DFT results

We ran PBEsol, quasi-harmonic to first order, at constant pressure on shandite-type Pd3Tl2S2 and found that its isobaric heat capacity C_p at 300 K (PBEsol) is 172.9 J/(mol K). When As1 Ca2 (space group I4/mmm) is calculated with DFT-PBEsol, the softest optical mode frequency at q = 0 (negative if unstable) is 91.55 cm^-1, the average linear thermal expansion coefficient at 300 K is 19.15 ppm/°C, the CTE perpendicular to c at 300 K is 23.05 ppm/°C, the linear thermal expansivity along c at 300 K is 11.34 ppm/°C, the average Grüneisen parameter at 300 K is 1.605 and the C_p at 300 K is 73.65 J/(mol K).